| Formula | Space group | Case | Method | Remark | Result |
|---|---|---|---|---|---|
| YTaIr2Al | I-4m2, tetragonal | - | r2SCAN meta-GGA | elastically unstable | single-crystal elastic constant C11 160 GPa; single-crystal elastic constant C12 184 GPa; single-crystal elastic constant C13 150 GPa; single-crystal elastic constant C33 250 GPa; single-crystal elastic constant C44 28.1 GPa; single-crystal elastic constant C66 54.6 GPa |
| Ba3(BO3)P | P63/mmc, hexagonal | N(O) | r²SCAN with HSE06 band edges | further charges may be stable | FWHM at 300 K of the luminescence from electron capture by a centre of charge 0 0.52 eV |
| Cu2MoSe4 | I-42m, tetragonal | - | r2SCAN meta-GGA | - | electron effective mass 1.23 m_0 |
| BeGa2S4 | I-42m, tetragonal | - | r2SCAN meta-GGA | - | m* of holes parallel to the (001) plane 1.1 m_0; hole effective mass along c 1.0 m_0 |
| polar orthorhombic hafnia-structured HfO2 (110) with a Pd (001) overlayer | - | - | r²SCAN+rVV10 | this method failed a lab check: a work of adhesion's change between two substrates | work of separation 1.65 J/m^2; adhesion work (no more than twice the surface energy of the metal) 1.65 J/m^2; equilibrium contact angle 102 ° |
| CdZn3O4 | Pmn21, orthorhombic | - | r2SCAN meta-GGA | - | powder SHG coefficient 24.0 pm/V; largest nonlinear optical coefficient d with fundamental and second harmonic polarised in the same direction 46.4 pm/V; Miller's delta 0.379 pm/V |
| BiP5 | P21/m, monoclinic | holes | HSE06 + spin-orbit coupling | - | thermoelectric power at 600 K and a carrier density of 1e+18 cm⁻³ -14 μV/K; thermoelectric power at 600 K and a carrier density of 1e+19 cm⁻³ -9 μV/K; thermoelectric power at 600 K and a carrier density of 1e+20 cm⁻³ 45 μV/K; thermoelectric power at 600 K and a carrier density of 1e+21 cm⁻³ 34 μV/K |
| double perovskite NaCa2IO6 | - | holes | r²SCAN + spin-orbit coupling | The holes are so heavy that they may hop rather than move in bands, which the calculation assumes | thermoelectric power at 900 K and a carrier density of 1e+18 cm⁻³ 871 μV/K; thermoelectric power at 900 K and a carrier density of 1e+19 cm⁻³ 672 μV/K; thermoelectric power at 900 K and a carrier density of 1e+20 cm⁻³ 474 μV/K; thermoelectric power at 900 K and a carrier density of 1e+21 cm⁻³ 274 μV/K |
| Li2Tl3NpS6 | C2/m, monoclinic | - | r2SCAN meta-GGA | - | energy above the hull (EAH) 155 meV per atom; cohesive energy 3.53 eV atom⁻¹; mass per unit volume 6.23 g/cc |
| Cs3AsSe4 | Pnma, orthorhombic | (001) slab, outermost layer Se, subsurface 2 Cs, from the bulk band edges | r²SCAN+rVV10 | - | E_vac − E_CBM 2.48 eV |
| NaLiOsCl6 | P-31c | - | r2SCAN meta-GGA | - | Li NQCC (absolute value) 0.017 MHz; position of the highest-frequency peak in the lithium NQR spectrum 0.008 MHz; Vzz(Cl) 18.1 ×10²¹ V/m²; Cl quadrupolar asymmetry parameter ηQ 0.33; Cl NQCC (absolute value) 35.7 MHz; position of the highest-frequency peak in the chlorine NQR spectrum 18.2 MHz |
| Sr2AgGa | Amm2, orthorhombic | (010) slab, 4.5-Å-thick slab | HSE06 hybrid DFT | - | vacuum work function 2.28 eV |
| C2S2Cl4 | P21/c, monoclinic | - | r²SCAN+rVV10 | - | single-crystal elastic constant C11 21.5 GPa; single-crystal elastic constant C12 9.3 GPa; single-crystal elastic constant C13 11.2 GPa; single-crystal elastic constant C22 17.9 GPa; single-crystal elastic constant C23 6.4 GPa; single-crystal elastic constant C33 15.5 GPa |
| HfWPt4 | Pmmm | - | r²SCAN-L | - | ΔEf -0.64 eV atom⁻¹ |
| Zn5TeSe4 | I-4m2 | holes | r²SCAN + spin-orbit coupling | - | thermoelectric power at 900 K and a carrier density of 1e+18 cm⁻³ 673 μV/K; thermoelectric power at 900 K and a carrier density of 1e+19 cm⁻³ 476 μV/K; thermoelectric power at 900 K and a carrier density of 1e+20 cm⁻³ 290 μV/K; thermoelectric power at 900 K and a carrier density of 1e+21 cm⁻³ 126 μV/K |
| Ti5C4O | R-3m, rhombohedral | (0001) slab, outermost layer a half layer of O, subsurface Ti | r2SCAN meta-GGA | - | surface energy 1.57 J/m^2 |
| FeAl2Br8 | C2/m | - | r²SCAN+U+rVV10 | - | energy above the hull (EAH) 4 meV per atom; mass per unit volume 3.75 g/cc |
| Rb2PtI6 | Fm-3m | - | r²SCAN+rVV10 | - | electron effective mass 0.34 m_0 |
| K2GaNpCl6 | R3, rhombohedral | - | r²SCAN+U | - | Vzz(Ga) 0.47 ×10²¹ V/m²; Ga quadrupolar asymmetry parameter ηQ 0.00; Ga NQCC (absolute value) 1.94 MHz; position of the highest-frequency peak in the gallium NQR spectrum 0.971 MHz |
| CaMg2Rh | Pnma, orthorhombic | (010) slab, 3.9-Å-thick slab | r²SCAN+SOC | doubtful: it includes the strain energy of another functional's geometry | surface energy 0.82 J/m^2 |
| Ca6Ga7O16 | I-43d, cubic | (110) slab | r2SCAN meta-GGA | - | surface energy 0.90 J/m^2 |
| Ta3RuN | Cmcm, orthorhombic | - | r2SCAN meta-GGA | - | minimum Ta–N interatomic distance 2.16 angstrom; minimum Ta–Ru interatomic distance 2.67 angstrom |
| W3C2 | Pnma, orthorhombic | - | r2SCAN meta-GGA | - | net magnetic moment μ 0.00 μ_B/atom |
| BaSrRh2N2 | P-4m2, tetragonal | - | r2SCAN meta-GGA | - | N NQCC (absolute value) 2.40 MHz; position of the highest-frequency peak in the nitrogen NQR spectrum 1.81 MHz |